3R-CuAlO2 was studied in PBEsol, where its unit cell volume (hexagonal axes) equals 119.1 Å³ and its number of atoms in the cell equals 12.

Hf2V2CN3 (Cmmm) was studied in PBEsol, where its unit-cell volume equals 164.9 Å³ and its number of atoms in the cell equals 16.

TlSe (R-3m, #166) was studied in rev-vdW-DF2, where its unit cell volume (hexagonal axes, Z = 6) equals 383.5 Å³.

LaAg3SnO5 (P2_1/c, #14) was studied in r2SCAN+rVV10, where its cell volume (Z = 8) equals 1170 Å³.